Formula; Space group; System; Functional; Result
rhombohedral Mg4SSe3; R3m; -; GGA-PBEsol; computed minimum direct energy gap 2.538 eV
trigonal LaHfTaO6; P-31c; hole-type charge carriers; HSE06 + SOC; "highest power factor normalised by the relaxation time at 300 K 18 ×10¹⁰ W/(m K² s); highest power factor normalised by the relaxation time at 600 K 27 ×10¹⁰ W/(m K² s); highest power factor normalised by the relaxation time at 900 K 31 ×10¹⁰ W/(m K² s)"